Simulation summary

[r2SCAN+rVV10] HgCs2Br4 [P21/c] (remark: has imaginary modes): phonon cutoff frequency = 183 cm^-1, maximum longitudinal phonon frequency at the Gamma point = 183 cm^-1
[DFT-r2SCAN] AgCa2F6 [P-1]: phonon cutoff frequency = 473 cm^-1, maximum longitudinal phonon frequency at the Gamma point = 473 cm^-1, centroid of the phonon DOS = 243 cm^-1, T_D derived from the average phonon frequency = 466 K, largest gap in the phonon spectrum = 0 cm^-1, zero-point vibrational energy (ZPVE) = 45.2 meV per atom